When Li2GeMoSe6 in R-3 is calculated with r²SCAN, the unit cell volume (hexagonal axes) is 618.8 Å³ and the number of formula units Z is 3.

When BaIn2AgZn in I4mm is calculated with SevenNet-l3i5 (machine-learned potential), the unit cell volume is 268.9 Å³ and the number of atoms in the cell is 10.

We ran r²SCAN on BaLa5Ga3 in Pmc2_1 and found that its unit cell volume (Z = 4) is 1176 Å³ and its volume per atom is 32.67 Å³.

We ran r²SCAN on Ag3AuF12 in P-1 and found that its unit cell volume is 230.7 Å³ and its number of formula units Z is 1.

We ran GFN1-xTB (tight binding) on SnSi4 in R-3m and found that its unit cell volume (hexagonal axes) is 710.7 Å³ and its number of formula units Z is 6.

We ran PBE on Li2LaSn in Fm-3m and found that its unit cell volume is 348.0 Å³, its number of atoms in the cell is 16 and its volume per atom is 21.75 Å³.

We ran rev-vdW-DF2 on SiS2 (silicon disulfide) in P4_2/nmc and found that its unit cell volume (Z = 2) is 124.6 Å³.

When Na3Cr(CO3)(PO4) in P2_1/m is calculated with r²SCAN+U, the unit cell volume (Z = 2) is 307.6 Å³.

We ran PET-MAD-S 1.6 (machine-learned potential) on TiP (titanium phosphide) in P6_3/mmc (remark: doubtful: it relaxed to a cell whose proportions differ from the given one's by over 8%) and found that its unit cell volume (4 atoms) is 61.62 Å³.

When LaCrMnC2 in I-4m2 is calculated with r²SCAN, the unit cell volume is 131.5 Å³ and the number of formula units Z is 2.

When B2 CoGa is calculated with PBEsol, the unit cell volume is 22.90 Å³, the number of formula units Z is 1 and the volume per atom is 11.45 Å³.

When Ti3MoSe8 in P-3m1 is calculated with rev-vdW-DF2, the unit cell volume (12 atoms) is 252.6 Å³ and the volume per atom is 21.05 Å³.

We ran r²SCAN on Sc2RhZn in P4/mmm and found that its unit cell volume is 70.11 Å³, its number of atoms in the cell is 4 and its volume per atom is 17.53 Å³.

When Cu3CdTi4O12 in Im-3 is calculated with r²SCAN, the unit cell volume is 402.8 Å³ and the number of atoms in the cell is 40.

When NbSeS in P-3m1 is calculated with r²SCAN+D3(BJ), the unit cell volume (Z = 4) is 249.7 Å³.

We ran PET-OMAD-S (machine-learned potential) on Ti2MoCN2 in Imm2 and found that its unit cell volume is 115.8 Å³, its number of formula units Z is 2 and its volume per atom is 9.654 Å³.

We ran r²SCAN on CaLa2TiO6 in R3 (remark: doubtful) and found that its unit cell volume (hexagonal axes) is 407.9 Å³ and its number of formula units Z is 3.

When ThSnSb3 in P4/nmm is calculated with r²SCAN+rVV10, the unit cell volume is 292.8 Å³, the number of atoms in the cell is 10 and the volume per atom is 29.28 Å³.

We ran r²SCAN on ScIn3O6 in Cm and found that its unit cell volume (20 atoms) is 259.1 Å³.

When Sc6WO12 in R-3 is calculated with r²SCAN, the unit cell volume (hexagonal axes) is 645.8 Å³, the number of atoms in the cell is 57 and the volume per atom is 11.33 Å³.

We ran MS1 on Al4La in I4/mmm and found that its unit cell volume is 211.0 Å³, its number of atoms in the cell is 10 and its volume per atom is 21.10 Å³.

When La36Mo5TeO72 in P-1 is calculated with r²SCAN, the unit cell volume is 1827 Å³, the number of atoms in the cell is 114 and the volume per atom is 16.03 Å³.

We ran r²SCAN on KCdP in P4/nmm and found that its unit cell volume (Z = 2) is 154.8 Å³.

When FeAl5Cd in Ama2 is calculated with MACE-MPA-0 (machine-learned potential), the unit cell volume is 442.3 Å³ and the number of formula units Z is 4.